Simulation summary

1. trigonal InRu₂O₆ [P-3m1]: r²SCAN bulk modulus 141 GPa
2. rhombohedral Ta₂Mo₂O₁₁ [R-3m]: r2SCAN+rVV10 bulk modulus 55 GPa
3. CrFe5Al2 [I4/mmm]: PET-OMat-S (machine-learned potential) bulk modulus 164 GPa
4. trigonal Ti₂Fe₄Al₃ [P-3m1]: r²SCAN bulk modulus 159 GPa
5. monoclinic Ag₂Zn₃F₈ [C2/m]: r²SCAN bulk modulus 65 GPa
6. cubic Pt₂Mg₃In [Pn-3m]: GGA-PBEsol bulk modulus 84 GPa
7. orthorhombic PbSn₂Se₂Te [Cmc2₁]: PET-OMat-S (machine-learned potential) bulk modulus 25 GPa
8. monoclinic PaCF [C2/m]: r²SCAN bulk modulus 131 GPa
9. tetragonal Fe₅B₃ [I4/mcm]: r²SCAN bulk modulus 226 GPa
10. rhombohedral TaW₂Mo₃Co₇ [R3m]: PET-OMat-S (machine-learned potential) bulk modulus 230 GPa
11. MoCo4Pt [F-43m]: DFT-LDA bulk modulus 305 GPa
12. hexagonal Ti₅Ge₃N [P6₃/mcm]: r²SCAN bulk modulus 160 GPa
13. Ca7Si3O [Cmcm]: r²SCAN bulk modulus 43 GPa
14. Ba2CuTeO6 [I4/mmm]: r²SCAN bulk modulus 119 GPa
15. Ba4Pd3 [R-3m]: r²SCAN bulk modulus 29 GPa
16. tetragonal LaRu₂GeP [I4mm]: SevenNet-0 (machine-learned potential) bulk modulus 116 GPa